Hf₂TiCrN₄ in P2/m
functional: PET-OMat-S (machine-learned potential)
volume of the unit cell: 84.05 Å³
number of atoms in the cell: 8

La₂CoPtGa₄Al₈ in I4/mmm
functional: PET-OMat-S (machine-learned potential)
volume of the conventional unit cell (32 atoms): 602.0 Å³

BiScO₄ in P2/c
functional: r²SCAN+rVV10
unit cell volume (12 atoms): 150.1 Å³
volume per atom: 12.51 Å³

TlBiMoO5 in P-1
functional: DFT-r2SCAN
unit-cell volume: 303.0 Å³
number of formula units Z: 2
volume per atom: 18.94 Å³

ordered CdSe₀.₁₂₅Te₀.₈₇₅ in Pmm2
functional: DFT-PBEsol
unit cell volume (16 atoms): 534.8 Å³
volume per atom: 33.42 Å³

Rb₂Na₃InO₄ in Pnnm
functional: r²SCAN+rVV10
unit-cell volume (40 atoms): 686.4 Å³

Pt2MgGa in P4/mmm
functional: HISS+SOC
cell volume (Z = 1): 59.85 Å³
volume per atom: 14.96 Å³

EuAgCu₅ in Pnma
functional: PBE+U
unit cell volume: 453.6 Å³
number of formula units Z: 4
volume per atom: 16.20 Å³

BaCd₂CSe in P3m1
functional: DFT (LDA)
cell volume: 111.6 Å³
number of atoms in the cell: 5
volume per atom: 22.32 Å³

LiSr₃Ti₅Ta₃O₂₁ in Cmc2₁
functional: DFT-r2SCAN
unit cell volume (132 atoms): 1612 Å³
volume per atom: 12.21 Å³

Ta₂C in Pnma
functional: DFT-r2SCAN
cell volume V (12 atoms): 165.3 Å³

Na2H16SO12 in P-1
functional: rVV10
conventional cell volume: 532.0 Å³
number of formula units Z: 2

Sr4Ir2Pt2C3N in Fmmm
functional: DFT-PBEsol
unit cell volume: 913.3 Å³
number of formula units Z: 4
volume per atom: 19.03 Å³

SmSbTe in I4/mmm
functional: DFT-r2SCAN
volume of the conventional unit cell: 354.1 Å³
number of atoms in the cell: 12
volume per atom: 29.51 Å³

Ta3TiV2C6 in P3m1
functional: DFT-PBEsol
unit cell volume (12 atoms): 120.8 Å³
volume per atom: 10.07 Å³

Co₂Ni₈Rh in C2/m
functional: DFT-r2SCAN
unit cell volume: 240.0 Å³
number of formula units Z: 2

Lu3Sb5O12 in I-43m
functional: DFT-r2SCAN
volume of the unit cell: 1214 Å³
number of atoms in the cell: 80
volume per atom: 15.17 Å³

In₄RhCu in I422
functional: HSEsol
unit cell volume: 227.6 Å³
number of atoms in the cell: 12

Sr₈Mn₃N₈ in C2/m
functional: r²SCAN+U
unit cell volume (38 atoms): 731.5 Å³
volume per atom: 19.25 Å³

ZnIr₂Sn₂ in P3̄m1
functional: MACE-MPA-0 (machine-learned potential)
volume of the conventional unit cell: 92.35 Å³
number of formula units Z: 1

NaInO₂ in R3̄m
functional: MACE-MPA-0 (machine-learned potential)
cell volume (hexagonal axes, Z = 3): 155.3 Å³

MnAsO₄ in P2₁/c
functional: DFT-r2SCAN
unit cell volume: 117.6 Å³
number of formula units Z: 2

PbF2 in Fm-3m
functional: optB86b-vdW
unit cell volume (12 atoms): 209.5 Å³
volume per atom: 17.46 Å³

Mo₃Rh₄Co in Cmm2
functional: r²SCAN+rVV10
unit-cell volume (16 atoms): 222.3 Å³
volume per atom: 13.90 Å³